Simulation summary

Ba6Sc2Al4O15 (space group P2/c, no. 13), Ba-site vacancy, Wyckoff position 4g (0.03, 0.25, 0.59)
functional: r²SCAN with HSE06 band edges
remark: further charges may be stable
emission width at 300 K (electron capture at charge -1): 0.75 eV

gamma-Ca2GeO4, substitutional N on the O site, on the 4c site with fractional coordinates (0.41, 0.25, 0.26)
functional: HSE06
emission width at 300 K (hole capture at charge -1): 0.66 eV

Mg4ZrN4 (space group P-1, no. 2), substitutional Al on the Zr site
functional: r²SCAN with HSE06 band edges
emission width at 300 K (electron capture at charge 0): 0.49 eV

BaTaF7 (space group Pa-3, no. 205), substitutional O on the F site, 24d: 0.1, 0.13, 0.77
functional: r²SCAN with HSE06 band edges
emission width at 300 K (electron capture at charge 0): 0.90 eV

Na14Mg2Te9 (space group P-3, no. 147), Na-on-Mg antisite
functional: r²SCAN+rVV10 with HSE06 band edges
remark: further charges may be stable
emission width at 300 K (electron capture at charge 0): 0.38 eV

ZnBeGe2N4 (space group I-4), N vacancy
functional: r²SCAN with HSE06 band edges
emission width at 300 K (hole capture at charge 0): 0.48 eV

Cu4CdZnSn2S8 (space group P-42m), Sb on Sn's site, site 1d at 0.5 0.5 0
functional: r²SCAN with HSE06 band edges
emission width at 300 K (hole capture at charge 0): 0.22 eV

ZnPtF6 (space group R-3, no. 148), substitutional Co on the Zn site
functional: r²SCAN with HSE06 band edges
remark: further charges may be stable
emission width at 300 K (electron capture at charge +1): 0.40 eV

ordered Mg0.5Cd0.5SiP2 (space group I-4, no. 82), P-site vacancy
functional: r²SCAN with HSE06 band edges
emission width at 300 K (electron capture at charge +1): 0.32 eV

Ca2ZrO4 (space group Pbam), Li on Ca's site
functional: r²SCAN with HSE06 band edges
remark: further charges may be stable
emission width at 300 K (electron capture at charge 0): 0.69 eV

Cs2LiScCl6 (space group R-3m, no. 166), Cl-site vacancy, site multiplicity 18, Wyckoff letter h, frac. coords 0.16 0.84 0.46
functional: r²SCAN+rVV10 with HSE06 band edges
emission width at 300 K (hole capture at charge 0): 0.57 eV

MgCN2 (space group R-3m, no. 166), Mg self-interstitial
functional: r²SCAN with HSE06 band edges
emission width at 300 K (electron capture at charge +2): 0.81 eV

ordered MgSe0.5S0.5 (space group R-3m, no. 166), substitutional Yb on the Mg site
functional: r²SCAN with HSE06 band edges
emission width at 300 K (electron capture at charge +1): 0.35 eV

4H-ZnS, Zn-on-S antisite, 2a site at (0, 0, 0.19)
functional: HSE06
remark: further charges may be stable
emission width at 300 K (hole capture at charge +1): 0.45 eV

ZnRh2O4 (space group Fd-3m), interstitial O
functional: r²SCAN with HSE06 band edges
remark: further charges may be stable
emission width at 300 K (hole capture at charge -2): 0.30 eV

Ba2Mg(BO3)2 (space group R-3m, no. 166), substitutional Be on the B site
functional: r²SCAN with HSE06 band edges
remark: further charges may be stable
emission width at 300 K (electron capture at charge 0): 0.72 eV